Computed values

## ordered In₀.₅AlGa₀.₅O₃ [R3]
PBE results
unit-cell volume (hexagonal axes, 30 atoms): 303.4 Å³

## SrK₆O₄ [P-43m]
r2SCAN results
unit cell volume: 261.7 Å³
number of atoms in the cell: 11

## C₂₀H₁₆Br₂ [P-1]
r2SCAN+rVV10 results
remark: doubtful: the cell isn't fully relaxed
cell volume V: 386.5 Å³
number of atoms in the cell: 38

## Al₆AuCo [P-6m2]
RPBE results
volume of the unit cell (8 atoms): 130.9 Å³

## Dion–Jacobson Ta₂LaRbO₇
HSE06 results
unit cell volume: 169.5 Å³
number of atoms in the cell: 11

## Mg2NF [I41/amd]
r2SCAN results
volume of the unit cell (Z = 4): 173.8 Å³

## zinc-blende SnC
vdW-DF-C09 results
cell volume V: 131.8 Å³
number of formula units Z: 4

## Nb₆CP₅ [P2/m]
revPBE results
unit cell volume: 189.3 Å³
number of formula units Z: 1
volume per atom: 15.77 Å³

## Au₃Mg₅ [I4/mcm]
r2SCAN results
conventional cell volume: 599.0 Å³
number of formula units Z: 4

## Ni3SeO6 [R3]
PBEsol results
remark: not the ground state
cell volume V (hexagonal axes, Z = 3): 287.4 Å³

## H₂S [P4₂nm]
r2SCAN+D3(BJ) results
unit cell volume (Z = 2): 85.50 Å³

## Cu₃Ta [P4/mmm]
r2SCAN results
cell volume (Z = 1): 53.95 Å³
volume per atom: 13.49 Å³

## MgIn2GeO6 [P-6m2]
r2SCAN results
unit cell volume (Z = 1): 118.1 Å³
volume per atom: 11.81 Å³

## Zn₃MgO₄ [Amm2]
PBE results
cell volume: 197.3 Å³
number of formula units Z: 2

## Cr7C3 [Pnma]
r2SCAN+D4 results
conventional cell volume: 370.0 Å³
number of formula units Z: 4
volume per atom: 9.250 Å³

## Ba5Sb2OSe [P4/mmm]
MACE-MPA-0 (machine-learned potential) results
volume of the conventional unit cell: 342.4 Å³
number of atoms in the cell: 9